Simulation summary

[r2SCAN] hcp gold in P6_3/mmc, no. 194: cell volume V (2 atoms) = 35.16 Å³
[r2SCAN+rVV10] K2YNpTe4 in P2/m, no. 10: cell volume V (Z = 1) = 287.3 Å³
[EAM (force field)] Co2PtNiCu4 in P3m1, no. 156: cell volume V (Z = 1) = 94.49 Å³
[PBEsol] HfTaVC2 in R3m: cell volume V (hexagonal axes, 15 atoms) = 183.6 Å³
[PBE] K3CrS4 in Fmm2: cell volume V (32 atoms) = 915.8 Å³
[r2SCANh] BaCdO2 in Pnma: cell volume V (16 atoms) = 269.0 Å³
[PBEsol] Ga3Te2 in C2/m, no. 12: cell volume V = 239.4 Å³, number of formula units Z = 2
[HSE06] ordered Na0.5Li1.5SO4 in P1, no. 1: cell volume V (14 atoms) = 172.2 Å³